We ran DFT-PBEsol on TaRh2 in Cmmm and found that its formation energy from the elements is -0.61 eV atom⁻¹.

We ran r2SCAN+SOC on TaW2Ag in Fm-3m and found that its cell volume per atom is 16.6 Å³ per atom.

We ran DFT-PBEsol on Sc2PbSnO6 in R-3 and found that its static εr is 20.4.

We ran GW (G₀W₀@r2SCAN) on F(H) (next to 2 K and 4 Rb) in ordered Rb0.75K0.25H in Pm-3m (1/16 substitution) and found that its calculated width of the largest electronic gap close to EF is 5.226 eV and its calculated highest occupied to lowest unoccupied eigenvalue gap is 5.226 eV.

We ran DFT-r2SCAN on MgGaF5 in C2221 and found that its rigidity modulus is 48.3 GPa, its E-modulus is 123 GPa, its Poisson ratio is 0.27, its calculated density is 4.09 g/cm^3, its bulk modulus (K) is 88.3 GPa and its AU is 0.37.

We ran optB88-vdW on NbPt6Sn in P4/mmm and found that its cell volume per atom is 16.5 Å³ per atom.

When RbTl2(CO3)2 in P-1 is calculated with r2SCAN+rVV10, the shortest C–O distance is 1.27 Å, the shortest Tl–O distance is 2.33 Å and the shortest Rb–O distance is 2.85 Å.

When the (0 0 1) face of KCdCl3 in Pnma (outermost layer Cl, subsurface Cd) is calculated with r2SCAN+rVV10, the surface energy γ is 0.44 J m⁻².

We ran DFT-r2SCAN on the (2 1 0) face of ordered Mg0.5Cd0.5Te in P-4m2 and found that its surface energy γ is 0.42 J m⁻².

We ran DFT-HSE06 on Hg4LaCd in P4/mmm and found that its formation energy from the elements is -0.26 eV atom⁻¹.

We ran r2SCAN+U on KLiPuCl6 in P-31c and found that its formation energy from the elements is -2.12 eV atom⁻¹.

We ran DFT-r2SCAN on Nb4VN6 in P6322 and found that its net magnetic moment μ is 0.10 μB/atom.

We ran DFT-PBEsol on Ta2NbIr in Fm-3m and found that its formation energy from the elements is -0.39 eV atom⁻¹.

We ran SevenNet-0 (machine-learned potential) on ZrRuFeSn in F-43m (remark: without LO-TO splitting) and found that its highest optical phonon frequency at Γ is 181 1/cm.

When Sc(Mg) in perovskite KMgF3 in Pm-3m is calculated with r2SCAN with HSE06 band edges, the emission FWHM at room temperature for hole capture in charge state 0 is 0.82 eV.

We ran r2SCAN+rVV10 with HSE06 band edges on Al(Sn) in MgZnSn2As4 in I-4 (Wyckoff position 2d (0, 0.5, 0.75)) and found that its (0/-) CTL above the VBM is 0.02 eV and its (0/-) CTL below the CBM is 0.95 eV.

We ran DFT-r2SCAN on NdIr2B2 in Fddd and found that its ħω_p (intraband, unscreened) is 3.96 eV, its smallest eigenvalue of the unscreened plasma frequency tensor is 3.23 eV, its lowest plasmon energy is 12.56 eV, its total solar absorptance of an opaque surface is 52 %, its visible light transmission (VLT) through a 10 nm film is 35 % and its spectral width of the indefinite-permittivity range is 0.00 eV.

We ran r2SCAN + spin-orbit coupling on MnVO4 in Pc and found that its orbital moment μL of V for b-axis magnetisation is -0.004 μB.

We ran DFT-r2SCAN on ZrVCo in Imma and found that its mean Zr–neighbor distance (15 nearest neighbors) is 2.966 Å.

We ran r2SCAN+rVV10 on TlGaO2 in Ima2 and found that its cell volume per atom is 15.5 Å³ per atom.

We ran DFT-HSE06 on RhAsSe in P213 (-1.5% biaxial strain in the (111) plane) and found that its calculated Eg (direct) is 1.900 eV.

We ran DFT-r2SCAN on Cs2CrTe3O12 in R-3m and found that its number of 5p electrons per tellurium atom in filled states is 1.3, its barycentre of the filled part of the Te 5p band referenced to the valence band edge Ev is -6.63 eV, its number of 2p electrons per oxygen atom in filled states is 5.0 and its barycentre of the filled part of the O 2p band referenced to the valence band edge Ev is -3.31 eV.

When Rb3GaSe3 in C2/m is calculated with DFT-HSE06, the calculated band-gap energy is 3.07 eV.

We ran r2SCAN with HSE06 band edges on Va(Hf) in CuInHfS4 in Imma (remark: further charges may be stable) and found that its zero-phonon transition energy for electron capture by the q = +1 defect is 0.87 eV and its E_rel (e⁻ capture at q = +1) is 0.57 eV.

When LaRhSi in P4/nmm is calculated with PET-OMat-S (machine-learned potential) (remark: without LO-TO splitting), the highest optical phonon frequency at Γ is 314 1/cm.

When CuZn2Cl6 in C2/c is calculated with r2SCAN+U+rVV10, the average partial charge on copper by Bader partitioning is 1.02 e, the average partial charge on zinc by Bader partitioning is 1.18 e and the average partial charge on chlorine by Bader partitioning is -0.56 e.

We ran DFT-r2SCAN on Sc5ZnAl4 in P4/mmm and found that its ħω_p (intraband, unscreened) is 3.24 eV, its smallest eigenvalue of the unscreened plasma frequency tensor is 2.26 eV, its lowest plasmon energy is 14.29 eV, its Q_LSP (−ε′/ε″) at 633 nm is 0.03, its total solar absorptance of an opaque surface is 44 % and its visible light transmission (VLT) through a 10 nm film is 19 %.

We ran DFT-r2SCAN on NbNiPd in Pmmn and found that its absolute value of the nuclear quadrupole coupling constant of nickel is 9.00 MHz, its position of the highest-frequency peak in the nickel NQR spectrum is 4.79 MHz, its Vzz(Pd) is 7.15 ×10²¹ V/m², its (Vxx − Vyy)/Vzz at the Pd site is 0.13, its absolute value of the nuclear quadrupole coupling constant of palladium is 114 MHz and its position of the highest-frequency peak in the palladium NQR spectrum is 34.1 MHz.

When LaCrC2 in Amm2 is calculated with DFT-r2SCAN, the B0 is 126 GPa.

We ran DFT-r2SCAN on Co2Si-type Ni2Ge (at 600 kelvin) and found that its frequency at 50% cumulative lattice thermal conductivity for 100 nm grains is 76 1/cm and its frequency at 90% cumulative lattice thermal conductivity for 100 nm grains is 191 1/cm.

We ran DFT-r2SCAN on K2Cd3F8 in C2/m and found that its formation energy from the elements is -2.62 eV atom⁻¹.

When the (0 1 0) face of KCuUS3 in Cmcm (outermost layer K, subsurface 2 S) is calculated with DFT-r2SCAN, the surface energy γ is 0.33 J m⁻².